Calculated properties

r²SCAN run on Y2ScGa in #123 finished: average net Bader charge per Y atom = 1.04 e, average net Bader charge per Ga atom = -1.78 e